Q: What does r2SCAN give for LaYPS (space group R3m)?
A: The unscreened plasma energy of free electrons is 4.63 eV, the lowest plasmon is 1.67 eV, the width of clear window above plasmon is 0.48 eV, the sunlight absorbed by an opaque piece is 53 %, the daylight through a 10 nm film is 78 % and the width of hyperbolic range is 0.00 eV.

Task: estimate the r²SCAN+D3(BJ) result for WMo2S2Se4 (space group Cm, No. 8).
Answer: lowest optical phonon at the zone centre (negative if imaginary) 96.23 cm⁻¹

Q: What does r²SCAN+U give for NiPt2O2(AsO4) (space group C2/c, No. 15)?
A: The resistivity times mean free path along worst axis is 340 ×10⁻¹⁶ Ω m².

Task: estimate the r²SCAN+rVV10 with dielectric-dependent hybrid r²SCAN band edges result for AgAlSe2(103) (I-42d)/AgInS2(103) (I-42d), lattice match 4 (remark: not checked against measurements).
Answer: valence offset (film less substrate) 0.00 eV and conduction offset (film less substrate) 1.02 eV

Task: estimate the HSE06 with spin–orbit coupling result for holes in Ag3NbSe2S2 (space group Cmm2).
Answer: highest power factor over relaxation time (300 K) 14 ×10¹⁰ W/(m K² s), highest power factor over relaxation time (600 K) 37 ×10¹⁰ W/(m K² s) and highest power factor over relaxation time (900 K) 56 ×10¹⁰ W/(m K² s)

Q: What does r²SCAN+U give for CaCr2O6 (space group C2/m, No. 12)?
A: The computed band gap is 0.97 eV.

Task: estimate the r2SCAN result for LiMo2SbO8 (space group C2/c, No. 15).
Answer: hole mass (at 3° from c) 1.2 m_e, hole mass (along b) 8.8 m_e and hole mass (at 3° from the normal to the bc plane) 12 m_e

Task: estimate the r2SCAN result for CaGaO2Br (space group C2/m, No. 12).
Answer: field gradient Vzz (Ca) -2.10 ×10²¹ V/m², field gradient's asymmetry (Ca) 0.73, quadrupole coupling size (Ca) 2.07 MHz, highest NQR line (Ca) 0.419 MHz, field gradient Vzz (Ga) -6.99 ×10²¹ V/m² and field gradient's asymmetry (Ga) 0.31